Formula & Symmetry & Theory & Atomization energy per atom with SOC [eV atom⁻¹] \\
\hline
WP4O13 & P-1, #2 & r2SCAN+rVV10 & 5.46 \\